Computed values

orthorhombic Cd3MnS3Se [Amm2, orthorhombic] / MACE-MPA-0 (machine-learned potential) / unit cell volume (16 atoms): 417.8 Å³
CdInGaSe4 [I-4] / SevenNet-l3i5 (machine-learned potential) / unit cell volume: 399.9 Å³ / number of atoms in the cell: 14
trigonal MgCu5S5Se [P3m1, trigonal] / DFT-r2SCAN / unit cell volume (12 atoms): 221.9 Å³
monoclinic Li2MgGeO4 [Pc, monoclinic] / DFT-r2SCAN / unit cell volume: 173.6 Å³ / number of atoms in the cell: 16
tetragonal MgIn2Te4 [I4/m, tetragonal] / DFT-PBEsol / unit cell volume: 473.1 Å³ / number of atoms in the cell: 14 / volume per atom: 33.79 Å³
tetragonal AgCuZnSiTe4 [I-4, tetragonal] / DFT-HSE06 / unit cell volume: 456.7 Å³ / number of formula units Z: 2
tetragonal SrAg2Se2 [I4/mmm, tetragonal] / DFT-HSE06 / unit cell volume (Z = 2): 237.4 Å³
orthorhombic TiWSi4 [F222, orthorhombic] / PET-MAD-S 1.6 (machine-learned potential) / unit cell volume (24 atoms): 323.9 Å³
Pd2AuAl [P4/mmm] / DFT (LDA) / unit cell volume: 57.81 Å³ / number of atoms in the cell: 4
monoclinic Ba2Sb2O5 [P2_1/c, monoclinic] / MACE-MPA-0+D3(BJ) (machine-learned potential) / unit cell volume: 323.0 Å³ / number of atoms in the cell: 18
monoclinic Cd4Mg3ZnSe3Te5 [Pm, monoclinic] / DFT-r2SCAN / unit cell volume: 497.9 Å³ / number of formula units Z: 1
h-YMnO3 [P6_3cm, hexagonal] / DFT-r2SCAN / unit cell volume (30 atoms): 370.5 Å³
cubic La3Mg [Pm-3m, cubic] / DFT-PBEsol / unit cell volume: 126.8 Å³ / number of formula units Z: 1
tetragonal ZrTi2Pd [P4/mmm, tetragonal] / PET-OMAD-S (machine-learned potential) / unit cell volume (4 atoms): 68.37 Å³
MoSSe [Cm] / GFN1-xTB (tight binding) (remark: doubtful: it relaxed to a cell whose proportions differ from the given one's by over 8%) / unit cell volume (Z = 6): 339.0 Å³
tetragonal Nb2Cr4C3 [P4/nmm, tetragonal] / DFT-r2SCAN / unit cell volume: 209.9 Å³ / number of atoms in the cell: 18
LiMg [P-6m2] / DFT-PBE / unit cell volume (Z = 1): 42.54 Å³
hexagonal Sc6MnAl2 [P-62m, hexagonal] / DFT-r2SCAN / unit cell volume (9 atoms): 195.1 Å³ / volume per atom: 21.68 Å³
TaAg3 [Pm-3m] / DFT-PBE / unit cell volume: 72.27 Å³ / number of atoms in the cell: 4
TiMo5 [P-1] / PET-MAD-S 1.6 (machine-learned potential) / unit cell volume (6 atoms): 94.37 Å³
Cs4PdHgSb2 [C2/m] / DFT-r2SCAN / unit cell volume (16 atoms): 678.7 Å³ / volume per atom: 42.42 Å³
Si-II / LAK / unit cell volume: 59.77 Å³ / number of atoms in the cell: 4 / volume per atom: 14.94 Å³
monoclinic Sc3Br2ClI6 [Cm, monoclinic] / r2SCAN+D3(BJ) / unit cell volume: 1019 Å³ / number of atoms in the cell: 24
ZrAl3-type MnPd3 / DFT-r2SCAN / unit cell volume: 237.8 Å³ / number of formula units Z: 4